DFT results

Cu2HgSnSe2S2 (C2, no. 5) by HSE06 -> calculated bandgap energy 0.51 eV
MgHg2Te3 (Cmc2_1, no. 36) by HSE06 -> volume 34.8 Å^3/atom
ZnO (P3m1, no. 156) by r2SCAN -> C11 210 GPa, C12 131 GPa, C13 110 GPa, C33 228 GPa, C44 37.0 GPa, C14 0.0 GPa
hexagonal La2O3, Ge_La–Hf_La by HSE06 (remark: the host may rearrange around Ge_La–Hf_La(0)) -> metastable (+/0) thermodynamic transition level above the valence band edge 2.57 eV, metastable (+/0) thermodynamic transition level below the conduction band edge 2.73 eV, metastable (0/-) thermodynamic transition level above the valence band edge 4.47 eV, metastable (0/-) thermodynamic transition level below the conduction band edge 0.83 eV
CuNi5Zn2 (I4/mmm, no. 139) by PBEsol -> net spin moment 0.13 μ_B/atom
Ta3VRu (C2/m, no. 12) by r2SCAN -> principal EFG component Vzz at the V site 0.82 ×10²¹ V/m², asymmetry parameter η of the V EFG tensor 0.84, V quadrupolar coupling constant CQ (absolute value) 1.03 MHz, V NQR frequency ν_NQR (highest line) 0.203 MHz, principal EFG component Vzz at the Ru site 4.21 ×10²¹ V/m², asymmetry parameter η of the Ru EFG tensor 0.50
Li6Ni2O7 (P-1, no. 2) by r²SCAN+U -> effective hole mass 16° away from the [1−1−1] direction 1.5 m0, effective hole mass 7° away from the [01−1] direction 4.0 m0, effective hole mass 15° away from the [110] direction 11 m0
Ta3Zr3CN2 (P3m1, no. 156), at the lattice parameters of Ta3Nb3CN2 by HSE06 -> calculated bandgap energy 0.00 eV
ZrPt3Si2 (C2/m, no. 12) by r2SCAN -> DOS at EF 0.27 per eV per atom
ordered W0.4Mo0.6S2 (Cm, no. 8), atomically thin sheet, 2 ML by N12 (remark: doubtful) -> VBM depth below vacuum 5.27 eV
Hf2RuCu (Fm-3m), +1.6% uniaxial strain along [110], other dimensions held by HSE06 -> N(E) within ~0.2 eV of EF 0.512 states/eV per atom, mean magnitude of the group velocity on the Fermi surface 3.992 10⁵ m/s, energy relative to the unstrained structure 3.464 meV per atom, uniaxial stress (+ tensile, − compressive) 3.916 GPa
Na2CePrS4 (P2/m, no. 10) by r2SCAN -> me* 0.92 m0
Pu(OH)2Br (P2_1/m, no. 11) by r²SCAN+U -> energy above hull (E_hull) 0.0 meV per atom, density 7.32 g/cm³
Ca3AgZn8 (R3m, no. 160) by r2SCAN -> intensity reflection coefficient at 450 nm 70 %, intensity reflection coefficient at 550 nm 68 %, intensity reflection coefficient at 633 nm 71 %, intensity reflection coefficient at 650 nm 72 %
K3Cr(PO4)2 (C2/m, no. 12) by r²SCAN+U -> energy above hull (E_hull) 0.0 meV per atom, density 3.23 g/cm³
Mg3Cd4Se7 (R3m, no. 160) by r2SCAN -> me* 0.16 m0
FeRuP8 (P-1), temperature: 300 by Boltzmann equation in PET-MAD, on a structure that the potential relaxed and DFT didn't -> relative coherence contribution to the lattice thermal conductivity at 300 K (BTE, machine-learned potential) 0.42 %, 4-phonon scattering normalised by total scattering for heat-transporting modes at 300 K (phonon Boltzmann equation, MLFF) 2.6 %, thermal-conductivity-weighted median phonon mean free path at 300 K from the BTE with a machine-learning interatomic potential 97.2 nm, lattice contribution to the a-axis thermal conductivity at 300 K (MLFF + BTE) 24.75 W/mK, lattice thermal conductivity κb at 300 K from BTE calculations with an ML potential 23.38 W/mK, c-axis κ_lat at 300 K from Boltzmann transport with a machine-learned force field 29.46 W/mK
Ti2TaB6 (P6/mmm, no. 191) by LDA -> volume 8.4 Å^3/atom
GeNb2GaSb2 (P-4m2, no. 115) by PBEsol+DMFT -> maximum long-time d-shell magnetic moment in the paramagnetic phase 0.074 Bohr magnetons, highest instantaneous on-site magnetic moment of the d electrons 1.737 Bohr magnetons, ratio of the quasiparticle effective mass to the band mass 1.094
Hf3ZrSe3Te5 (P3m1, no. 156), pressure: 2 GPa by N12-SX -> calculated bandgap energy 0.00 eV
cubic SrTiO3 (Pm-3m), Li on Sr's site, in the growth that favours it most by r²SCAN with HSE06 band edges (remark: The perfect crystal gains by a distortion that a defect or a carrier set off in another calculation, so it is probably unstable at 0 K, and these numbers are for the undistorted form) -> defect formation energy ΔHD,q (q = +1, EF = EV) 1.66 eV, defect formation energy ΔHD,q (q = -1, EF = EV) 2.70 eV
La3Al2Si2 (Immm) by r2SCAN -> net spin moment 0.00 μ_B/atom
Ba2Pt4CuZn3 (P-4m2) by r2SCAN -> real part of the dielectric constant at a wavelength of 633 nm -1.6, ε″(633 nm) 16
yavapaiite-type BaHf(PO4)2, Cl_O defect, 4i Wyckoff site with reduced coordinates (0.31, 0, 0.9) by r²SCAN with HSE06 band edges -> emission FWHM at 300 K for hole capture in charge state -1 0.90 eV
K3Ta3O6(BO3)2 (0001) (P-62m, no. 189) by r2SCAN -> VBM depth below vacuum 5.55 eV
La6GdSe8 (Fm-3m, no. 225), (001) biaxial strain, ε = -2.4% by r2SCAN -> N(E) within ~0.4 eV of EF 0.527 states/eV per atom, spin polarisation of the electronic states near the Fermi level -3.51 %, highest spin magnetic moment among all atomic sites 7.102 Bohr magnetons, energy relative to the unstrained structure 18.64 meV per atom, average in-plane stress (σxx + σyy)/2 (tensile > 0) -4.486 GPa
PaTe2At2 (C2/m, no. 12) by r²SCAN+rVV10 -> calculated Eg^dir 0.11 eV, calculated band gap including spin-orbit coupling 0.00 eV
MgHg2CdTe4 (I-42m, no. 121), temperature: 300 by Boltzmann equation in the hybrid HSE06 -> mean phonon thermal conductivity at 300 K from Boltzmann transport with the HSE06 hybrid functional 1.26 W/mK, lattice thermal conductivity along the least conductive direction at 300 K (BTE, HSE06) 1.06 W/mK, max-to-min anisotropy ratio of the phonon thermal conductivity at 300 K from HSE06 BTE calculations 1.29, average phonon linewidth-to-frequency ratio at 300 K from the Boltzmann transport equation with HSE06 3.81 %, κC/(κP + κC) at 300 K (phonon BTE, HSE06) 5.82 %
C7H14Cl2N6OS2 (P-1, no. 2) by r²SCAN+rVV10 -> me* 9.50 m0
Cs2MnBr4 (Pnma, no. 62) by r²SCAN+U+rVV10 and HSE06 -> εs 7.4
PbCuF5 (P-1, no. 2) by r²SCAN+U -> ΔEf -2.04 eV per atom
C10H12AgN3O6 (P-1, no. 2) by r²SCAN+rVV10 -> me* 3.60 m0